## B1 Hf1 Ni1 [Pnma]
r2SCAN meta-GGA results
unit cell volume (Z = 4): 142.3 Å³

## Fe1 O6 Sb1 Ti1 [P42nm]
r²SCAN+U+rVV10 results
unit cell volume: 194.8 Å³
number of atoms in the cell: 18

## Cu3Tl2SeS [R3m]
MACE-MPA-0 (machine-learned potential) results
volume of the unit cell (hexagonal axes, Z = 3): 466.1 Å³

## As2 B6 Mn21 [Fm-3m]
DFT (PBE) results
unit cell volume (Z = 4): 1176 Å³

## BaZrO3 [R-3]
r2SCAN meta-GGA results
conventional cell volume (hexagonal axes): 491.8 Å³
number of formula units Z: 6

## V2MnFe [P4/mmm]
DFT (PBEsol) results
unit cell volume: 45.54 Å³
number of atoms in the cell: 4

## Sr2CaAs2O8 [R-3m]
r2SCAN meta-GGA results
conventional cell volume (hexagonal axes, 39 atoms): 532.2 Å³
volume per atom: 13.65 Å³

## Na4 Ni5 Pd1 [Cm]
PET-OMat-S (machine-learned potential) results
unit cell volume: 357.5 Å³
number of formula units Z: 2